Simulation summary

AgCr2Te4 (Fd-3m)
functional: PBEsol
current weighted mean free path at 300 K: 9.4 nm
currents spin polarisation towards the majority: -52 %